Computed values

HfZrPtSe6 (P3m1) / r2SCAN+rVV10 / V/N: 24 Å³ per atom
ordered Ge0.25Si0.75 (P-4m2, no. 115), nitrogen substituting for germanium (NGe), at the chemical potential limit most favorable to the defect / r2SCAN with HSE06 band edges / defect formation energy ΔHD,q (q = +1, EF = EV): 3.35 eV / defect formation energy ΔHD,q (q = 0, EF = EV): 3.58 eV / defect formation energy ΔHD,q (q = -1, EF = EV): 4.40 eV
Bi3Mg2Ni3Ta (Cc, no. 9) / r2SCAN shifted to the HSE06 gap with spin–orbit coupling / index of refraction along b at a wavelength of 589 nm: 4.12 / refractive index n for 589 nm light polarised at 45° to the c axis: 4.29 / principal refractive index at 589 nm (26° from a): 4.18
Au2MgMn3Te12 (P2/m, no. 10) / r2SCAN (remark: the magnetic order is undecided) / maximum on-site magnetic moment: 4.28 μ_B / magnetic polarization J: 0.29 T / unsigned degree of spin polarisation at EF: 99 % / energetic preference for ferromagnetism over the lowest-lying alternative ordering: 1 meV per magnetic atom
Rb3Mn2Br2Cl5 (I4/mmm) / r2SCAN+U+rVV10 / root mean square atomic displacement (Rb, ∥ c, 298 K): 0.147 Å / r.m.s. amplitude of thermal vibration of Rb transverse to the c-axis at T = 298 K: 0.162 Å / root mean square atomic displacement (Mn, ∥ c, 298 K): 0.119 Å / r.m.s. amplitude of thermal vibration of Mn transverse to the c-axis at T = 298 K: 0.108 Å / root mean square atomic displacement (Br, ∥ c, 298 K): 0.116 Å / r.m.s. amplitude of thermal vibration of Br transverse to the c-axis at T = 298 K: 0.168 Å
omega-Nb (P6/mmm, no. 191) / r2SCAN / Im ε_inter at ħω = 3 eV: 21 / Im ε_inter at ħω = 5 eV: 12
Ni3RhGe4 (Pm) / r2SCAN / electric field gradient Vzz at Rh: -3.15 ×10²¹ V/m² / quadrupole asymmetry parameter for rhodium: 0.98
AlLuO8Ta2 (Imm2, no. 44) / LDA / theoretical bandgap energy: 2.7 eV
ordered Fe3Si0.5Ge0.5 (Pm-3, no. 200), (1,1) superlattice / PET-OMat-S (machine-learned potential) / arithmetic mean of the Voigt and Reuss shear moduli: 81.16 GPa / Young's modulus E in the Hill approximation: 207.7 GPa / frequency of the highest optical mode at Γ in the computed cell: 369.9 1/cm / Hill-averaged Poisson ratio: 0.280 / aggregate compressional wave velocity VP: 5.857 km/s / aggregate shear-wave velocity VS: 3.239 km/s
C5H4N2O7U (P21/c, no. 14) / r2SCAN+rVV10 / formation energy from the elements: -1.1 eV/atom
HgPdPr4 (F-43m, no. 216) / r2SCAN+rVV10 / shear modulus: 22 GPa / E: 57 GPa
BaF4O2W (P2/c, no. 13) / r2SCAN / Ba 5p orbital occupancy per atom: 6.0 / VBM-referenced center of mass of the occupied Ba 5p partial DOS: -9.52 eV / W 5d orbital occupancy per atom: 3.0 / VBM-referenced center of mass of the occupied W 5d partial DOS: -3.75 eV / O 2p orbital occupancy per atom: 4.7 / VBM-referenced center of mass of the occupied O 2p partial DOS: -1.50 eV
MoO6Rb2Se (Pnma, no. 62) / r2SCAN with spin–orbit coupling / r2SCAN gap with SOC: 3.44 eV
P2Y (P21/c, no. 14) / r2SCAN / Im ε_inter at ħω = 0.5 eV: 0.00 / Im ε_inter at ħω = 0.75 eV: 0.11 / Im ε_inter at ħω = 1 eV: 1.0 / Im ε_inter at ħω = 1.25 eV: 4.1 / Im ε_inter at ħω = 1.5 eV: 8.2 / Im ε_inter at ħω = 2 eV: 13
At2Sn (P63mc, no. 186) / r2SCAN shifted to the HSE06 gap with spin–orbit coupling / theoretical optical absorption onset relative to Eg: 0.17 eV / threshold energy for direct absorption of 10 per micrometer: 1.88 eV / optical absorption coefficient for vertical transitions at a wavelength of 589 nm: 19 per μm / ideal solar cell efficiency for a 0.5 μm thick absorber with direct absorption only: 25.8 %
Sr2Ir2InSn3 (Cm) / r2SCAN / plasma frequency ωp: 3.92 eV / root-mean-square Fermi velocity: 5.66 ×10⁵ m/s / ρλ: 19.1 ×10⁻¹⁶ Ω m² / plasma frequency along the direction where it is lowest: 3.18 eV / highest plasma frequency ωp in any direction: 4.82 eV / product of bulk resistivity and mean free path (ρ0λ) along the optimal axis: 13.4 ×10⁻¹⁶ Ω m²
SnTa2Te8W (P3m1, no. 156) / vdW-DF-cx / electronic DOS in a window of about ±0.4 eV centered on the Fermi energy: 0.570 states/eV per atom
BaO8P2V (C2/m, no. 12) / r2SCAN+U / valence-band separation Ev1 − Ev2 within the VBM spin channel: 0.69 eV
ThSbSe (P4/nmm) / r2SCAN / phonon-limited electrical resistivity at 300 K in the lowest-resistivity direction: 13.77 micro-ohm cm
F4HgK2 (Fdd2, no. 43) / r2SCAN / hole effective mass along the b axis: 3.5 m_e / m*h,a: 3.9 m_e
LaNiP2Ru (I-4m2, no. 119) / r2SCAN / density of states at the Fermi level: 0.67 per eV per atom
BaClO2Sb (Cmcm, no. 63), potassium substituting for barium (KBa) / r2SCAN with HSE06 band edges (remark: further charges may be stable) / unpaired-electron count n_unp at a net charge of 0: 1 / unpaired-electron count n_unp at a net charge of -1: 0.00
Hf4PdZn (Cmmm, no. 65) / MACE-MPA-0 (machine-learned potential) / V/N: 20 Å³ per atom
Al3LaPd2 (P6/mmm, no. 191) / r2SCAN / electric field gradient Vzz at La: 9.90 ×10²¹ V/m² / quadrupole asymmetry parameter for lanthanum: 0.00 / size of the La NMR quadrupolar coupling CQ: 49.3 MHz / maximum lanthanum nuclear quadrupole resonance (NQR) frequency: 10.6 MHz / electric field gradient Vzz at Al: -1.61 ×10²¹ V/m² / quadrupole asymmetry parameter for aluminum: 0.08